Simulation summary

* Bi2PbRa2 [Immm, no. 71]: r2SCAN+rVV10 net moment per formula unit 0.00 μB